DFT results

DFT (PBE) predicts that Ir₂ErB₂ (Fddd, orthorhombic) has a cell volume V (Z = 8) of 583.2 Å³.